Computed values

orthorhombic RbYMnTe3 (Cmcm, orthorhombic) by r²SCAN+rVV10 => volume of the conventional unit cell (24 atoms) 822.5 Å³, volume per atom 34.27 Å³
Ga2PSb (R3m) by DFT (PBE) => cell volume (hexagonal axes) 303.5 Å³, number of formula units Z 3